Calculated properties

Compound; Symmetry; Case; Method; Remark; Result
tetragonal GaBP2; P-4m2; -1.5% biaxial strain in the (001) plane, other dimensions held; DFT-PBEsol; -; "energy relative to the unstrained cell 6.699 meV/atom; mean in-plane stress, positive in tension -4.389 GPa"
B2 IrAl; Pm-3m; -; DFT-PBE; -; bulk modulus 232 GPa
tetragonal YMoGe; P4/nmm; -; DFT-r2SCAN; -; "density 7.16 g/cm³; cohesive energy 5.09 eV/atom; states at Fermi level 0.58 per eV per atom"
hexagonal hafnium diboride; -; -; DFT-PBEsol; without LO-TO splitting; highest zone-center phonon frequency 820 cm⁻¹
tetragonal HfTiC2; P4/mmm; -; DFT-PBEsol; -; "resistivity times mean free path, ρλ (mean over directions) 25.30 10⁻¹⁶ Ω m²; resistivity times mean free path, ρλ (in the basal plane) 25.73 10⁻¹⁶ Ω m²; resistivity times mean free path, ρλ (along c) 24.48 10⁻¹⁶ Ω m²; Poisson's ratio (Hill average) 0.204; longitudinal speed of sound in a polycrystal 7.317 km/s; transverse speed of sound in a polycrystal 4.464 km/s"
YFe5Pt4; Cmmm; -; DFT-r2SCAN; -; calculated band gap 0.00 eV
ThSi; Cmcm; -; DFT-r2SCAN; -; net magnetic moment 0.00 μB per atom
SrCd2Sb2; P-3m1; -; r2SCAN+rVV10; -; "density 6.11 g/cm³; energy above competing phases -60 meV/atom; cohesive energy 2.68 eV/atom"